Simulation summary

Q: What does r²SCAN+U+rVV10 give for YFeAsO6 in P2_1/c?
A: The volume of the unit cell is 823.0 Å³ and the number of atoms in the cell is 72.

Task: estimate the PET-OMat-S (machine-learned potential) result for Ca2OTe in P4/nmm.
Answer: volume of the conventional unit cell (Z = 2) 187.2 Å³

Q: What does PBEsol give for AuGaO3 in Cc?
A: The unit cell volume (Z = 4) is 236.5 Å³.

Task: estimate the PBE result for Ag2CuSn in P2_1/m.
Answer: unit-cell volume 142.9 Å³ and number of formula units Z 2

Task: estimate the PBE result for α-cristobalite germanium dioxide in P4_12_12.
Answer: cell volume V 189.7 Å³, number of formula units Z 4 and volume per atom 15.81 Å³

Q: What does r²SCAN give for Y2NiOs3 in R-3m?
A: The unit cell volume (hexagonal axes) is 310.3 Å³ and the number of formula units Z is 3.

Task: estimate the r²SCAN result for PtAu2 in P-3m1.
Answer: unit cell volume (3 atoms) 50.00 Å³

Task: estimate the PET-OMAD-S (machine-learned potential) result for LaIr2 in Fd-3m.
Answer: volume of the conventional unit cell 449.3 Å³ and number of formula units Z 8

Q: What does PET-OMat-S (machine-learned potential) give for MgTi in P4/nmm?
A: The unit-cell volume is 78.68 Å³ and the number of formula units Z is 2.

Task: estimate the rev-vdW-DF2 result for W2ReMo2S6Se4 in Cm.
Answer: unit cell volume 566.7 Å³ and number of atoms in the cell 30

Task: estimate the r²SCAN+rVV10 result for NaCu2TaSe4 in P-42m.
Answer: unit cell volume (Z = 1) 214.2 Å³

Task: estimate the PBEsol result for HfVO4 in Pmc2_1.
Answer: unit cell volume 208.6 Å³ and number of atoms in the cell 12

Q: What does r²SCAN give for Lu3(BO3)(CO3)3 in R-3c?
A: The unit cell volume (hexagonal axes) is 1409 Å³ and the number of formula units Z is 6.

Q: What does r²SCAN give for BaEr2Si3O10 in P2_1/m?
A: The volume of the conventional unit cell (32 atoms) is 426.9 Å³.

Task: estimate the r²SCAN+SOC result for zirconium monosulfide in Cmcm.
Answer: cell volume 141.8 Å³, number of formula units Z 4 and volume per atom 17.72 Å³

Q: What does PET-MAD-S 1.6 (machine-learned potential) give for cadmium selenide in P4_2/mnm?
A: The unit cell volume (Z = 4) is 242.5 Å³.

Task: estimate the r²SCAN+rVV10 result for ordered Zr0.5Ti0.5SnTe4 in Cm.
Answer: unit-cell volume (24 atoms) 751.3 Å³

Q: What does r²SCAN+rVV10 give for W3S7 in R-3m?
A: The cell volume V (hexagonal axes, 30 atoms) is 534.9 Å³ and the volume per atom is 17.83 Å³.

Task: estimate the r²SCAN result for Ag2InF5 in Cmcm.
Answer: unit cell volume 553.3 Å³ and number of atoms in the cell 32

Task: estimate the r²SCAN result for TlScBr2F2 in P4/mmm.
Answer: volume of the conventional unit cell (Z = 1) 148.6 Å³

Task: estimate the PET-MAD-S 1.6 (machine-learned potential) result for ZrWMo2N4 in P2/m.
Answer: unit cell volume (Z = 1) 84.59 Å³

Q: What does PBE give for Cs3AuSe2 in R-3c?
A: The unit cell volume (hexagonal axes, 36 atoms) is 1657 Å³.

Task: estimate the r²SCAN result for LaZrSbO6 in P6_322.
Answer: unit cell volume (Z = 2) 262.8 Å³ and volume per atom 14.60 Å³

Task: estimate the r²SCAN+rVV10 result for Eu(OH)Br·2H2O in P4/nmm.
Answer: volume of the conventional unit cell (Z = 2) 213.8 Å³ and volume per atom 10.69 Å³

Q: What does PBEsol give for BeMg2Zn2Te5 in R3m?
A: The unit cell volume (hexagonal axes) is 862.0 Å³ and the number of formula units Z is 3.

Task: estimate the r²SCAN result for Ag2HgGeTe4 in I-4.
Answer: unit cell volume 516.6 Å³ and number of atoms in the cell 16

Q: What does PBEsol give for TiNbCu2 in P-6m2?
A: The conventional cell volume (Z = 1) is 57.37 Å³ and the volume per atom is 14.34 Å³.

Q: What does r²SCAN give for Na2Sb2(C2O4)F6 in C2/c?
A: The unit-cell volume (Z = 4) is 888.3 Å³.

Q: What does PET-OMAD-S (machine-learned potential) give for Ta3Ag in Pm-3n?
A: The cell volume V is 138.4 Å³ and the number of formula units Z is 2.

Q: What does r²SCAN+rVV10 give for C13H19N5O3 in P-1?
A: The unit cell volume (Z = 2) is 700.8 Å³ and the volume per atom is 8.760 Å³.

Q: What does PBEsol give for CuAgGe4P6 in Cm?
A: The conventional cell volume is 475.7 Å³ and the number of atoms in the cell is 24.

Q: What does r²SCAN give for BaCa3P4As4 in Cm?
A: The unit-cell volume is 565.2 Å³ and the number of formula units Z is 2.